{"formula": "Au8In2SnPbSb4", "sg": "Cmmm", "xc": "HSE06 hybrid DFT", "electronic density of states near the Fermi level (within about 0.4 eV) [states/eV per atom]": 0.379}
{"formula": "C7H6CuN4", "sg": "Cmcm", "xc": "r2SCAN+rVV10", "nearest-neighbour C–H distance [Å]": 1.08, "nearest-neighbour C–N distance [Å]": 1.34, "nearest-neighbour C–C distance [Å]": 1.39, "nearest-neighbour Cu–N distance [Å]": 1.96}